Compound  Symmetry  Method  E_onset (direct absorption, α = 1/μm) [eV]  Computed absorption threshold measured from the band-gap energy [eV]  E_onset (direct absorption, α = 10/μm) [eV]  Direct-transition absorption coefficient α(589 nm) [per μm]  Ideal solar cell efficiency for a 0.5 μm thick absorber with direct absorption only [%]
RbNaZrBr6  P-31c  r²SCAN+rVV10 shifted to the HSE06 gap  4.19  0.04  4.27  0.00  0.0
C11H13N2O5PZn  P21  r²SCAN+rVV10 shifted to the HSE06 gap  4.27  0.03  4.27  0.00  0.0
RbSc(SeO3)2  P63mc  r²SCAN shifted to the HSE06 gap  6.13  0.20  6.30  0.00  0.0
BaMoTeO5F2  P21/c  r²SCAN shifted to the HSE06 gap  4.13  0.23  4.26  0.00  0.0
MnZr(BO3)2  R-3  r²SCAN+U shifted to the HSE06 gap  4.84  0.07  4.98  0.00  0.0
Cs7Ni4F15  P21/c  r²SCAN+U shifted to the HSE06 gap  6.38  0.17  7.96  0.00  0.0
SbP5O15  P21/m  r²SCAN+rVV10 shifted to the HSE06 gap  3.81  1.10  7.07  0.00  0.9
Cs2Pt(CN)4Cl2  C2/c  r²SCAN shifted to the HSE06 gap  4.38  0.21  5.19  0.00  0.0
Cd3Zn3(BO3)4  R3  r²SCAN shifted to the HSE06 gap  4.55  0.70  5.88  0.00  0.0
Fr2NaCoH6  P-3m1  r²SCAN shifted to the HSE06 gap  4.20  0.30  5.81  0.00  0.0
BiMg2SbO6  R3  r²SCAN shifted to the HSE06 gap  3.77  0.14  4.40  0.00  0.3
C15H12Cl2N2  P-1  r²SCAN+rVV10 shifted to the HSE06 gap  4.16  0.15  4.77  0.00  0.0
B3N3H6Cl6  Pnma  r²SCAN+rVV10 shifted to the HSE06 gap  7.65  0.26  8.10  0.00  0.0
CoSn(SO4)2  P-1  r²SCAN+U shifted to the HSE06 gap  5.04  0.31  5.66  0.00  0.0
PtP2O6  Pmna  r²SCAN shifted to the HSE06 gap  4.75  0.36  7.10  0.00  0.0
AcO(OH)  P21  r²SCAN shifted to the HSE06 gap  5.33  0.33  6.46  0.00  0.0
La2CoCrO6  R-3  r²SCAN+U shifted to the HSE06 gap  3.17  0.16  3.55  0.00  3.0
C20H19Br  Pc  r²SCAN+rVV10 shifted to the HSE06 gap  3.88  0.05  4.08  0.00  0.1
Cr2Ta2O11  R-3m  r²SCAN+rVV10 shifted to the HSE06 gap  3.22  0.04  3.81  0.00  2.6
La2HfO5  Pnma  r²SCAN shifted to the HSE06 gap  5.83  0.26  6.04  0.00  0.0
K3Ac3NpS8  R-3m  r²SCAN+rVV10 shifted to the HSE06 gap  3.71  0.76  4.03  0.00  1.1
RhF6  Pnma  r²SCAN+rVV10 shifted to the HSE06 gap  2.83  0.03  2.91  0.00  6.4
NaFe(PO4)F  C2/c  r²SCAN+U shifted to the HSE06 gap  3.80  0.13  4.04  0.00  0.3
RbVBP2O8(OH)  P21/c  r²SCAN+U shifted to the HSE06 gap  3.36  0.08  5.53  0.00  1.6